Cu9Al (Pmmn, orthorhombic)
functional: DFT-r2SCAN
unit cell volume: 236.0 Å³
number of formula units Z: 2

CdIr2Sn2 (P-3m1, trigonal)
functional: SCAN
volume of the unit cell (5 atoms): 94.80 Å³

LuBiO4 (Cmmm, orthorhombic)
functional: r2SCAN+rVV10
unit cell volume (Z = 2): 165.1 Å³

LuAl3C3 (P63/mmc, hexagonal)
functional: DFT-PBEsol
volume of the conventional unit cell (Z = 2): 168.3 Å³

CoMnS2 (I-42d, tetragonal)
functional: r2SCAN+rVV10
cell volume V: 306.4 Å³
number of formula units Z: 4

CdS (R3m)
functional: DFT-PBEsol
volume of the conventional unit cell (hexagonal axes, 30 atoms): 741.1 Å³
volume per atom: 24.70 Å³

RbMgP (P4/nmm, tetragonal)
functional: DFT-r2SCAN
conventional cell volume (Z = 2): 160.5 Å³

LaLuCr2O6 (Pmc21, orthorhombic)
functional: PBE+U
conventional cell volume: 233.0 Å³
number of atoms in the cell: 20

Mn2CoGa (P4/mmm)
functional: DFT-PBEsol
unit-cell volume (4 atoms): 48.70 Å³
volume per atom: 12.17 Å³

Ti3V2Al (Cmmm)
functional: DFT-PBEsol
unit cell volume (Z = 2): 180.5 Å³

PbCdSn2TeSe3 (Pmmm, orthorhombic)
functional: DFT-PBEsol
cell volume (8 atoms): 215.8 Å³

PtFe4Ni3 (C2)
functional: DFT-PBEsol
volume of the unit cell (16 atoms): 184.2 Å³

Ba2CuO2Cl2 (I4/mmm)
functional: DFT-PBEsol
volume of the conventional unit cell: 269.6 Å³
number of formula units Z: 2

Xe (Fm-3m, cubic)
functional: DFT (LDA)
cell volume: 200.3 Å³
number of atoms in the cell: 4

La2FeIn (P4/mmm, tetragonal)
functional: PET-OMat-S (machine-learned potential)
remark: doubtful: it relaxed to a cell whose proportions differ from the given one's by over 8%
unit cell volume (Z = 1): 107.6 Å³

K3Ti2Cl9 (Cmc21, orthorhombic)
functional: r2SCAN+U+rVV10
cell volume V (Z = 4): 1452 Å³